Simulation summary

* PtAl4Ga [P4/mmm]: DFT-HSE06 conventional cell volume (Z = 1) 106.5 Å³
* SrFeMnSi2 [I-4m2]: SevenNet-0 (machine-learned potential) conventional cell volume (10 atoms) 178.1 Å³
* rock-salt YP [Fm-3m]: DFT (LDA) conventional cell volume 171.7 Å³, number of atoms in the cell 8
* Cu2NiSn [F-43m]: DFT-r2SCAN conventional cell volume 215.0 Å³, number of formula units Z 4
* HfZrGeSiSe8 [I-4]: MACE-MPA-0 (machine-learned potential) conventional cell volume 551.5 Å³, number of formula units Z 2
* Ba2HgIn [Immm]: DFT-r2SCAN conventional cell volume (Z = 2) 301.1 Å³, volume per atom 37.64 Å³
* Sc2ZrAg3 [P4/mmm]: DFT-r2SCAN conventional cell volume 119.5 Å³, number of atoms in the cell 6
* C5H9NSe3S [P1]: PBEsol+D3(BJ) conventional cell volume (19 atoms) 220.2 Å³
* WAl2 [Cmcm]: DFT-PBEsol conventional cell volume 179.1 Å³, number of formula units Z 4
* CoNi3Ge4 [Pm]: DFT-PBEsol conventional cell volume 103.8 Å³, number of atoms in the cell 8
* BaMgCl4 [Pnna]: r²SCAN+rVV10 conventional cell volume (24 atoms) 691.4 Å³
* KRhF6 [R-3]: DFT-PBEsol conventional cell volume (hexagonal axes, Z = 3) 350.3 Å³
* HfTiWAu [P4/nmm]: DFT-r2SCAN conventional cell volume (8 atoms) 141.1 Å³
* AlHfIr2 [Fm-3m]: rev-vdW-DF2 conventional cell volume 251.8 Å³, number of atoms in the cell 16, volume per atom 15.74 Å³
* TiV4W8Hg2 [C2/m]: DFT-PBEsol conventional cell volume (Z = 4) 949.2 Å³
* Cs5AuO2Se [P4/mmm]: DFT-PBEsol conventional cell volume 324.5 Å³, number of formula units Z 1, volume per atom 36.05 Å³